DFT results

At the r2SCAN+rVV10 level, LaBr2Cl (P21/m) shows a unit-cell volume of 233.8 Å³, a number of atoms in the cell of 8 and a volume per atom of 29.23 Å³.
At the MS-PBEl level, In3Ir2Ag (P4/mmm) shows a unit-cell volume (6 atoms) of 106.6 Å³.
At the MACE-MPA-0 (machine-learned potential) level, NiCuAl2 (I-4m2) shows a unit-cell volume of 101.1 Å³ and a number of formula units Z of 2.
At the GGA-PBE level, PTaO4 (Cmmm) shows a unit-cell volume of 137.1 Å³ and a number of formula units Z of 2.